Calculated properties

- rhombohedral KCu₄P₂ (R3̄m), wavelength: 633, thickness: 10: GGA-PBE minimum plasma energy over polarizations 0.21 eV, photon-energy span of the optically clear window above the lowest-lying plasmon mode 0.00 eV, 633 nm reflectivity 38 %, −ε′/ε″ (633 nm) 0.00, lightness L* 72, a* value -4